formula & space group & method & result \\
\hline
rhombohedral Sc$_4$Ru$_2$CuGa intermetallic & R-3m & DFT-r2SCAN & quadrupole coupling size (Ga) 1.00 MHz; highest NQR line (Ga) 0.502 MHz \\
monoclinic Tl$_4$SIF & P2$_1$/m & r²SCAN+rVV10 & quadrupole coupling size (I) 65.1 MHz; highest NQR line (I) 17.3 MHz; field gradient Vzz (F) 1.49 ×10²¹ V/m²; field gradient's asymmetry (F) 0.78 \\
tetragonal Hf$_2$ZrCu intermetallic & P4/mmm & DFT-r2SCAN & quadrupole coupling size (Zr) 17.4 MHz; highest NQR line (Zr) 5.21 MHz; field gradient Vzz (Cu) -2.72 ×10²¹ V/m²; field gradient's asymmetry (Cu) 0.00; quadrupole coupling size (Cu) 14.5 MHz; highest NQR line (Cu) 7.25 MHz \\
orthorhombic Sc$_2$ZrPd$_3$ intermetallic & Cmmm & DFT-r2SCAN & quadrupole coupling size (Zr) 4.17 MHz; highest NQR line (Zr) 1.16 MHz \\
hexagonal tantalum vanadium phosphide TaVP & P-62m & DFT-r2SCAN & quadrupole coupling size (V) 1.51 MHz; highest NQR line (V) 0.317 MHz \\
rhombohedral BaNb(BO$_3$)$_2$ & R-3 & DFT-r2SCAN & quadrupole coupling size (Nb) 111 MHz; highest NQR line (Nb) 18.5 MHz; field gradient Vzz (B) 2.59 ×10²¹ V/m²; field gradient's asymmetry (B) 0.01; quadrupole coupling size (B) 2.55 MHz; highest NQR line (B) 1.27 MHz \\
orthorhombic strontium calcium gallium oxide SrCaGa$_4$O$_8$ & Imm2 & DFT-r2SCAN & quadrupole coupling size (Ca) 2.77 MHz; highest NQR line (Ca) 0.570 MHz; field gradient Vzz (Ga) 2.63 ×10²¹ V/m²; field gradient's asymmetry (Ga) 0.93; quadrupole coupling size (Ga) 10.9 MHz; highest NQR line (Ga) 6.17 MHz \\
orthorhombic barium silver aluminum sulfide BaAg$_2$AlS$_4$ & I222 & DFT-r2SCAN & quadrupole coupling size (S) 15.1 MHz; highest NQR line (S) 8.55 MHz \\
Sb(SO4)2 & P-3m1 & r²SCAN+rVV10 & quadrupole coupling size (S) 9.25 MHz; highest NQR line (S) 4.63 MHz \\
trigonal rubidium magnesium neptunium bromide RbMgNpBr$_6$ & P-31c & r²SCAN+U & quadrupole coupling size (Mg) 0.626 MHz; highest NQR line (Mg) 0.184 MHz; field gradient Vzz (Br) -10.1 ×10²¹ V/m²; field gradient's asymmetry (Br) 0.41; quadrupole coupling size (Br) 75.0 MHz; highest NQR line (Br) 38.6 MHz \\
rubidium potassium indium chloride RbKIn2Cl4 & P2/m, No. 10 & r²SCAN+rVV10 & quadrupole coupling size (K) 0.357 MHz; highest NQR line (K) 0.189 MHz \\
SrCoB & P4/nmm & r²SCAN+rVV10 & quadrupole coupling size (Co) 21.2 MHz; highest NQR line (Co) 4.55 MHz; field gradient Vzz (B) 0.87 ×10²¹ V/m²; field gradient's asymmetry (B) 0.00; quadrupole coupling size (B) 0.855 MHz; highest NQR line (B) 0.428 MHz \\
CsLiGd2S4 & Cmcm & r²SCAN+rVV10 & quadrupole coupling size (Li) 0.080 MHz; highest NQR line (Li) 0.041 MHz; field gradient Vzz (Gd) 3.99 ×10²¹ V/m²; field gradient's asymmetry (Gd) 0.64; quadrupole coupling size (Gd) 122 MHz; highest NQR line (Gd) 65.2 MHz \\
Y5RuBi2 & Pnma & r²SCAN+rVV10 & quadrupole coupling size (Bi) 110 MHz; highest NQR line (Bi) 16.9 MHz \\
trigonal sodium lithium cerium fluoride NaLiCeF$_6$ & P-31c & DFT-r2SCAN & quadrupole coupling size (Li) 0.043 MHz; highest NQR line (Li) 0.022 MHz; field gradient Vzz (Ce) 18.9 ×10²¹ V/m²; field gradient's asymmetry (Ce) 0.00; field gradient Vzz (F) 2.49 ×10²¹ V/m²; field gradient's asymmetry (F) 0.94 \\
La12Ni6Al & Im-3 & DFT-r2SCAN & quadrupole coupling size (Ni) 26.6 MHz; highest NQR line (Ni) 13.8 MHz; field gradient Vzz (Al) 0.00 ×10²¹ V/m² \\
monoclinic Ca$_2$AlGeAs & P2$_1$/m & DFT-r2SCAN & quadrupole coupling size (Ge) 14.1 MHz; highest NQR line (Ge) 2.29 MHz; field gradient Vzz (As) 12.2 ×10²¹ V/m²; field gradient's asymmetry (As) 0.73; quadrupole coupling size (As) 91.8 MHz; highest NQR line (As) 49.8 MHz \\
rhombohedral K$_2$Zr(OH)$_6$ & R-3 & DFT-r2SCAN & quadrupole coupling size (Zr) 8.76 MHz; highest NQR line (Zr) 2.63 MHz; field gradient Vzz (O) 10.5 ×10²¹ V/m²; field gradient's asymmetry (O) 0.15; quadrupole coupling size (O) 6.49 MHz; highest NQR line (O) 1.94 MHz \\
beta-TaON & P21/c & DFT-r2SCAN & quadrupole coupling size (O) 1.84 MHz; highest NQR line (O) 0.493 MHz; field gradient Vzz (N) 1.14 ×10²¹ V/m²; field gradient's asymmetry (N) 0.47; quadrupole coupling size (N) 0.564 MHz; highest NQR line (N) 0.489 MHz \\
tetragonal barium palladium tin arsenide Ba$_2$Pd$_4$Sn$_3$As & P-4m2 & DFT-r2SCAN & quadrupole coupling size (As) 92.0 MHz; highest NQR line (As) 46.0 MHz \\
tetragonal europium scandium tin oxide Eu$_2$Sc$_2$Sn$_2$O & I4/mmm & DFT-r2SCAN & quadrupole coupling size (O) 0.149 MHz; highest NQR line (O) 0.045 MHz \\
monoclinic calcium zinc iridium oxide CaZnIrO$_5$ & C2/c & DFT-r2SCAN & quadrupole coupling size (Zn) 14.0 MHz; highest NQR line (Zn) 4.16 MHz \\
monoclinic Ni$_2$PtCu$_2$Ga$_2$ intermetallic & C2/m & DFT-r2SCAN & quadrupole coupling size (Cu) 12.0 MHz; highest NQR line (Cu) 6.08 MHz; field gradient Vzz (Ga) -2.24 ×10²¹ V/m²; field gradient's asymmetry (Ga) 0.78; quadrupole coupling size (Ga) 9.28 MHz; highest NQR line (Ga) 5.09 MHz \\
trigonal ordered CaI$_{0.5}$Br$_{1.5}$ & P-3m1 & r²SCAN+rVV10 & quadrupole coupling size (Br) 23.0 MHz; highest NQR line (Br) 11.9 MHz \\
tetragonal Ba$_2$SrCaCu intermetallic & P4/mmm & DFT-r2SCAN & quadrupole coupling size (Sr) 1.42 MHz; highest NQR line (Sr) 0.237 MHz; field gradient Vzz (Ca) -3.31 ×10²¹ V/m²; field gradient's asymmetry (Ca) 0.00; quadrupole coupling size (Ca) 3.26 MHz; highest NQR line (Ca) 0.699 MHz \\
orthorhombic barium nickel scandium oxide BaNi$_2$Sc$_8$O$_{15}$ & Cmc2$_1$ & r²SCAN+U & quadrupole coupling size (Ni) 3.68 MHz; highest NQR line (Ni) 1.87 MHz \\
tetragonal ZrVAl$_6$ intermetallic & P4/mmm & DFT-r2SCAN & quadrupole coupling size (V) 6.22 MHz; highest NQR line (V) 1.33 MHz \\
Sr2CaAsCl3 & P4/mmm & r²SCAN+rVV10 & quadrupole coupling size (Ca) 5.55 MHz; highest NQR line (Ca) 1.19 MHz; field gradient Vzz (As) 3.10 ×10²¹ V/m²; field gradient's asymmetry (As) 0.00; quadrupole coupling size (As) 23.3 MHz; highest NQR line (As) 11.7 MHz \\
triclinic Ca$_2$Ge(PO$_4$)$_2$·2H$_2$O & P-1 & DFT-r2SCAN & quadrupole coupling size (Ge) 18.9 MHz; highest NQR line (Ge) 3.02 MHz; field gradient Vzz (P) -1.84 ×10²¹ V/m²; field gradient's asymmetry (P) 0.64 \\
monoclinic nickel gold indium oxide NiAu$_2$InO$_6$ & C2/c & r²SCAN+U & quadrupole coupling size (In) 265 MHz; highest NQR line (In) 43.7 MHz \\
orthorhombic yttrium zinc nitride Y$_3$ZnN & Cmcm & DFT-r2SCAN & quadrupole coupling size (N) 0.269 MHz; highest NQR line (N) 0.232 MHz \\
tetragonal V$_4$CoIr$_4$ intermetallic & I4/mmm & DFT-r2SCAN & quadrupole coupling size (Co) 21.0 MHz; highest NQR line (Co) 4.51 MHz \\